Calculated properties

Compound & Symmetry & Method & Result \\
\hline
NiSnCl6 & P-31c & r²SCAN+U+rVV10 & band centre from the valence band top (filled shells, Cl 3p) -1.70 eV \\
RbInBr2 & P4/mmm & r²SCAN+rVV10 & band centre from the valence band top (filled shells, Br 4p) -2.72 eV \\
Cs2NaSbCl6 double perovskite & Fm-3m & r²SCAN+rVV10 & band centre from the valence band top (filled shells, Cl 3p) -2.26 eV \\
AgSbCl6 & P42/m & r²SCAN+rVV10 & band centre from the valence band top (filled shells, Cl 3p) -2.48 eV \\
Bi3PSe3 & P2_1/m & r²SCAN+rVV10 & band centre from the valence band top (filled shells, Se 4p) -2.18 eV \\
RbBiCdSe3 & P2_1/m & r²SCAN+rVV10 & band centre from the valence band top (filled shells, Cd 4d) -7.92 eV; electrons per atom (filled shells, Se 4p) 4.9; band centre from the valence band top (filled shells, Se 4p) -1.59 eV \\
CsSb2Se4 & P-1 & r²SCAN+rVV10 & band centre from the valence band top (filled shells, Se 4p) -2.41 eV \\
TlZnSbCl6 & P312 & r²SCAN+rVV10 & band centre from the valence band top (filled shells, Sb 5s) -7.16 eV; electrons per atom (filled shells, Sb 5p) 1.9; electrons per atom (filled shells, Cl 3p) 5.5; band centre from the valence band top (filled shells, Cl 3p) -2.57 eV \\
Ag2HgSiTe4 & I-42m & r²SCAN+rVV10 & band centre from the valence band top (filled shells, Te 5s) -11.45 eV; electrons per atom (filled shells, Te 5p) 4.6; band centre from the valence band top (filled shells, Te 5p) -2.82 eV \\
LiHgSnI3 & P2_1/m & r²SCAN+rVV10 & band centre from the valence band top (filled shells, I 5p) -2.36 eV \\
AgMg2GaSe4 & I-42m & r²SCAN+rVV10 & band centre from the valence band top (filled shells, Se 4p) -2.20 eV \\